[r²SCAN+SOC] P2 W1 in Cmc2₁, hole carriers (remark: The undoped crystal's own electrons and holes change the coefficient by 10 μV/K or more up to 10²¹ per cm³ at 300 K, up to 10²¹ at 600 K and up to 10²¹ at 900 K, and the second set's often at heavier doping and lower temperature too. Those values hang on the overlap, and on giving electrons and holes the same relaxation time. r2SCAN can close a real gap. HSE06 gives these bands no gap): 600 K Seebeck coefficient when doped to 1e+18 carriers per cubic centimeter = 1 μV K⁻¹, 600 K Seebeck coefficient when doped to 1e+19 carriers per cubic centimeter = 1 μV K⁻¹, 600 K Seebeck coefficient when doped to 1e+20 carriers per cubic centimeter = 2 μV K⁻¹, 600 K Seebeck coefficient when doped to 1e+21 carriers per cubic centimeter = 2 μV K⁻¹
[DFT-r2SCAN] Y2Ga2Al3 in C2/m: free-carrier plasma frequency = 3.63 eV, rms Fermi velocity ⟨v_F²⟩^(1/2) = 5.09 ×10⁵ m/s, ρ·λ = 20.5 ×10⁻¹⁶ Ω m², lowest Drude plasma frequency = 2.92 eV, max. plasma freq. = 4.21 eV, resistivity × MFP along the best axis = 14.8 ×10⁻¹⁶ Ω m²
[HISS] TaMoO4 in I41md, (100) surface, 6.9 Å film: surface electron affinity = 4.9 eV
[DFT-r2SCAN] Bi1 La3 O12 Sc4 in P1, +1% biaxial strain in the (001) plane (remark: without LO-TO splitting): top zone-centre optical mode = 684 cm-1